DFT-r2SCAN predicts that RbFeO6C2 in P-421m, #113 (remark: the magnetic order is undecided) has a total spin moment per formula unit of 1.0 μB.
DFT-r2SCAN gives Sc20O19 in I4/m, #87 a total spin moment per formula unit of 0.00 μB.